Calculated properties

Within PBE, SrPtTe (F-43m) is found to have a unit cell volume of 331.0 Å³ and a number of atoms in the cell of 12.